Calculated properties

Calculations on TaV2N3 in P4/mmm with HSE yield a cell volume per atom of 10.8 A^3/atom. Calculations on NiPdSi2 in Pmc21 with r²SCAN yield a cell volume per atom of 13.3 A^3/atom.